Computed values

Y5Si2Bi (I4/mcm, No. 140)
functional: r2SCAN
resistivity times mean free path along worst axis: 39.5 ×10⁻¹⁶ Ω m²
spin polarisation of current: 41 %

RhNiCu3Al5 (P4mm, No. 99), (100) in-plane biaxial strain of -2%
functional: PBEsol
density of states within about 0.2 eV of the Fermi level: 0.284 states/eV per atom
energy relative to the unstrained cell: 4.565 meV/atom
mean in-plane stress, positive in tension: -2.740 GPa